At the HSE06 level, Hf3ZrSe8 [R-3m] shows a theoretical band gap of 1.0 eV.